Calculated properties

RbZnBe3F9 (#188), Zn interstitial | r2SCAN with HSE06 band edges (remark: further charges may be stable) | charge-state transition level (+2/0) referenced to the VBM: 4.79 eV | charge-state transition level (+2/0) under the CBM: 4.01 eV